Simulation summary

Formula & Space group & System & Theory & Remark & Result & lab value \\
\hline
ordered Mg0.75Zn0.25O & Imm2, orthorhombic & Va_Zn (q = 0), 32-atom cell & r²SCAN & - & total spin moment per cell 2 μB; maximum local spin moment 0.313 μB & - \\
elpasolite Cs2NaEuCl6 & - & - & r2SCAN+rVV10 & - & cell volume per atom 30.8 Å³ per atom & - \\
Sc5O2 & C2/c, monoclinic & - & r²SCAN & metallic, and in good metals electrons carry most of the heat & Pugh's ratio B/G 1.59; speed of sound (longitudinal) 7.19 km s⁻¹; shear-wave speed c_s 4.21 km s⁻¹; Debye velocity 4.66 km s⁻¹; Debye temperature (Θ_D) 543 K; minimum lattice thermal conductivity 1.3 W m⁻¹ K⁻¹ & - \\
Li2AgNp3S8 & R3m, rhombohedral & - & HSE & - & computed E_g (direct) 1.20 eV & - \\
GdTlS2 & R-3m, rhombohedral & - & PET-OMat-S (machine-learned potential) & - & cell volume per atom 27.1 Å³ per atom & - \\
Fe3CoPt4 & P4/mmm, tetragonal & - & EAM (force field) & - & cell volume per atom 12.8 Å³ per atom & - \\
Rb2Ti6O13 & C2/m, monoclinic & at 300 K & r²SCAN & - & κ_L along a 2.9 W m⁻¹ K⁻¹; b-axis lattice thermal conductivity 5.7 W m⁻¹ K⁻¹; LTC along the c-axis 3.7 W m⁻¹ K⁻¹ & - \\
KCuSe & P63/mmc, hexagonal & - & r²SCAN & - & max. polar LO freq. 211 cm⁻¹ & - \\
BaGe2P2 & P42mc & - & r2SCAN + SOC & The undoped crystal's own electrons and holes change the coefficient by 10 μV/K or more up to 10¹⁸ per cm³ at 900 K, and the second set's often at heavier doping and lower temperature too. Those values hang on the gap, and on giving electrons and holes the same relaxation time. r2SCAN usually makes a gap too narrow. HSE06 gives these bands a gap of 1.25 eV & intrinsic a-axis thermopower at 600 K -163 μV/K; intrinsic a-axis thermopower at 900 K -161 μV/K; c-axis Seebeck coefficient α_c (undoped, T = 600 K) 178 μV/K; c-axis Seebeck coefficient α_c (undoped, T = 900 K) 121 μV/K & - \\
Tl3MnCr3Se8 & R-3m & - & r²SCAN & - & cell volume per atom 24.6 Å³ per atom & - \\
PdBi2 on Si(111) & - & - & r2SCAN with HSE06 band edges & this method failed its lab check & n-type SBH 0.64 eV; p-type SBH 0.48 eV & - \\
C8H12I2Se & C2/c & - & r2SCAN+rVV10 & - & EFG tensor eigenvalue V_zz for Se -55.0 ×10²¹ V/m²; EFG asymmetry parameter η at the Se site 0.36; EFG tensor eigenvalue V_zz for I 93.3 ×10²¹ V/m²; EFG asymmetry parameter η at the I site 0.03; absolute value of the nuclear quadrupole coupling constant of iodine 1551 MHz; highest-frequency I NQR line 465 MHz & - \\
Ti4SnS8 & R-3m, rhombohedral & (0001) facet, terminated by a half-occupied layer of Sn over 4 S & r²SCAN & - & work function φ 4.30 eV & - \\
skippenite (Bi2TeSe2) & - & Ni_Bi & r2SCAN+rVV10 with HSE06 band edges & further charges may be stable & (+/-) transition level above the valence band 0.21 eV; (+/-) transition level below the conduction band 0.98 eV; (-/3-) transition level above the valence band 1.13 eV; (-/3-) transition level below the conduction band 0.06 eV & - \\
Zr2IrGa3 & Cm & - & r²SCAN & - & ħω_p (intraband, unscreened) 3.11 eV; minimum Drude plasma frequency over polarization directions 2.75 eV; lowest bulk plasmon energy 16.98 eV; fraction of incident sunlight absorbed by an opaque specimen 45 %; VLT (10 nm film) 24 %; spectral width of the indefinite-permittivity range 0.00 eV & - \\
SrNiSn3 & I4mm, tetragonal & - & r²SCAN & - & mean density of states in a window of roughly ±0.4 eV centred on E_F 0.336 states/eV per atom & - \\
LiLa(CN2)2 & P21/m, monoclinic & - & r²SCAN & - & specific heat capacity at constant volume c_V (T = 298 K) 0.588 J/g·K & - \\
NiAlS2 & I212121, orthorhombic & - & r2SCAN shifted to the HSE06 gap & - & index of refraction along a at a wavelength of 589 nm 5.42; refractive index along the b axis at 589 nm 3.17; refractive index n in the crystallographic c direction at λ = 589 nm 5.83 & - \\
Im-3m Nb(110) on I4/mmm WSi2(001), fit 2 & - & - & r2SCAN+rVV10 & - & work of separation 4.47 J/m²; closest atomic contact across the interface 2.45 Å; ΔΦ (Nb relative to WSi2) 0.0868 eV & - \\
Ba2Mg(BO3)2 & R-3m & (01-18) surface, ending in 2 O over B, from the bulk band edges & HSE & - & CBM depth below vacuum -1.05 eV & - \\
LaRhO3 & Pnma & N on O's site, site 8d at 0.2 0.55 0.7 & r2SCAN with HSE06 band edges & - & number of unpaired electrons in the 0 charge state 1; number of unpaired electrons in the -1 charge state 0.00 & - \\
Y8Ge3Te4Se & R-3m, rhombohedral & - & r2SCAN+rVV10 & - & ħω_p (intraband, unscreened) 3.30 eV; minimum Drude plasma frequency over polarization directions 3.04 eV; lowest bulk plasmon energy 0.94 eV; energy width of the transparent range above the plasmon 0.00 eV; fraction of incident sunlight absorbed by an opaque specimen 63 %; VLT (10 nm film) 43 % & - \\
Rh(110) [Fm-3m] on Si3N4(10-10) [P31c] & - & - & r2SCAN+rVV10 with HSE06 band edges & this method failed a lab check: a barrier's change between two metals on one substrate & n-type SBH 4.00 eV; p-type SBH 2.15 eV & - \\
In2CrTiF8 & P-1, triclinic & - & r2SCAN+U+rVV10 & - & 1D u_rms(In) at 298 K 0.155 Å; 1D u_rms(Cr) at 298 K 0.089 Å; 1D u_rms(Ti) at 298 K 0.092 Å; 1D u_rms(F) at 298 K 0.126 Å & - \\
K2InBr5 & C2, monoclinic & - & GGA-PBEsol & - & lowest optical-branch frequency at the BZ center (negative for an imaginary mode) 24.15 cm⁻¹; direction-averaged optical dielectric constant 2.839; zero-frequency electronic refractive index (directional average) 1.685 & - \\
TiV2S4Se2 & P-3m1, trigonal & - & DFT-LDA & - & magnetic moment 0.00 μ_B/atom & - \\
Ni0.5Pt0.5Si & Pnma & random alloy & r²SCAN & - & mixing energy per atom (ΔE_mix) 9.5 meV per atom; regular-solution interaction parameter 0.076 eV per shared site; ρ_calc 9.48 g cm⁻³; relative volume of mixing ΔV_mix/V_Vegard 1.0 % & - \\
Zr2FeP & P21/m & - & r2SCAN + SOC & - & magnetocrystalline anisotropy constant 0.56 MJ/m³; magnetocrystalline anisotropy energy 0.24 meV per magnetic atom & - \\
Ga7BN8 & Cm & Tm replacing Ga, Wyckoff site 4b, x = 0.34, y = 0.24, z = 0.17 & r2SCAN with HSE06 band edges & further charges may be stable; 4f levels left out & (2+/0) transition level above the valence band 0.27 eV; (2+/0) transition level below the conduction band 3.13 eV & - \\
CuAlTe2 & I-42d, tetragonal & - & at 0 K, r2SCAN+rVV10 & - & maximum r_ij^S 2.50 pm/V; maximum clamped electro-optic figure of merit n³r 62.8 pm/V; maximum clamped electro-optic figure of merit n³r/ε (ε along the field) 6.25 pm/V & - \\
La12Sn5S28 & P1, triclinic & - & r2SCAN+rVV10 & - & energy above the convex hull 25 meV per atom; cohesive energy per atom 5.31 eV/atom; ρ_calc 4.72 g cm⁻³; formation energy per atom including spin-orbit coupling -1.878 eV/atom & La3Sn1.25S7 (alloy, hexagonal, P63): density 4.775 g/cm³ (single crystal, calculated from X-ray cell) \\
NaCaO(OH) & Cmcm & - & r2SCAN+rVV10 & - & ρ_calc 2.76 g cm⁻³; E_compound − E_competing phases 33 meV per atom; cohesive energy per atom 4.44 eV/atom & - \\